When LaYRhCu (F-43m) is calculated with HSE06, the computed VBM–CBM gap is 0.0 eV. We ran HSE06+D3 on tetragonal AgCu$_{2}$S$_{4}$Sb (I$\bar{4}$, tetragonal) and found that its computed VBM–CBM gap is 0.8 eV. We ran r²SCAN+rVV10 on monoclinic Be$_{2}$(BO$_{3}$)(OH)·H$_{2}$O (Cc, monoclinic) and found that its computed VBM–CBM gap is 6.1 eV. We ran HSE06 on trigonal ClGaHgTe (P3m1, trigonal) and found that its computed VBM–CBM gap is 2.2 eV.